First-principles data

Task: estimate the r2SCAN result for CoW<sub>5</sub>C<sub>6</sub> (P-62m).
Answer: unit-cell volume (12 atoms) 121.9 Å³ and volume per atom 10.16 Å³

Task: estimate the r2SCAN result for PTeSe (C2/m).
Answer: unit-cell volume 315.4 Å³ and number of atoms in the cell 12

Task: estimate the PBEsol result for half-Heusler BiMgLi.
Answer: unit-cell volume (12 atoms) 307.1 Å³

Task: estimate the PET-OMat-S (machine-learned potential) result for MgTe (F-43m).
Answer: unit-cell volume (Z = 4) 276.4 Å³ and volume per atom 34.55 Å³

Task: estimate the r2SCAN+rVV10 result for In3AlN4 (R-3m).
Answer: unit-cell volume (hexagonal axes, 24 atoms) 274.6 Å³

Task: estimate the r2SCAN+U result for Mn<sub>6</sub>O<sub>7</sub>F<sub>5</sub> (Cm).
Answer: unit-cell volume (Z = 2) 395.3 Å³

Task: estimate the PBE result for SrNiSi2O6 (C2/c).
Answer: unit-cell volume 472.7 Å³ and number of atoms in the cell 40

Task: estimate the PBEsol result for GaAlB<sub>3</sub>N<sub>2</sub>P<sub>3</sub> (Cm).
Answer: unit-cell volume (20 atoms) 242.0 Å³ and volume per atom 12.10 Å³

Task: estimate the r2SCAN result for NiK<sub>3</sub>SiO<sub>5</sub> (Pc).
Answer: unit-cell volume (20 atoms) 348.0 Å³

Q: What does r2SCAN give for Cd<sub>2</sub>Hg<sub>3</sub>SeTe<sub>4</sub> (Cm)?
A: The unit-cell volume (20 atoms) is 682.7 Å³ and the volume per atom is 34.13 Å³.

Q: What does PBEsol give for alpha-cristobalite SiO<sub>2</sub>?
A: The unit-cell volume (12 atoms) is 175.7 Å³ and the volume per atom is 14.64 Å³.

Task: estimate the PET-MAD-S 1.6 (machine-learned potential) result for Cs2SnBr6 (Fm-3m).
Answer: unit-cell volume 1311 Å³ and number of atoms in the cell 36

Task: estimate the PET-OMat-S (machine-learned potential) result for B<sub>5</sub>N<sub>4</sub>As (I-4m2).
Answer: unit-cell volume 143.8 Å³ and number of formula units Z 2

Q: What does r2SCAN+rVV10 give for BaNiBr6 (R-3m)?
A: The unit-cell volume (hexagonal axes) is 675.0 Å³ and the number of formula units Z is 3.

Q: What does revPBE+D3(BJ) give for GaPSe<sub>4</sub> (I-4) (remark: doubtful: it relaxed to a cell whose proportions differ from the given one's by over 8%)?
A: The unit-cell volume is 291.6 Å³, the number of formula units Z is 2 and the volume per atom is 24.30 Å³.

Q: What does r2SCAN give for Os<sub>3</sub>PbBa<sub>2</sub>O<sub>12</sub> (Cm)?
A: The unit-cell volume (Z = 2) is 519.5 Å³.